First-principles data

## Sr2Rh3Sb (No. 194)
r²SCAN results
shear elastic modulus: 39.7 GPa
E: 105 GPa
Poisson ratio (ν): 0.33
calculated density: 8.20 g/cc
bulk modulus: 103 GPa
universal anisotropy index A^U: 0.56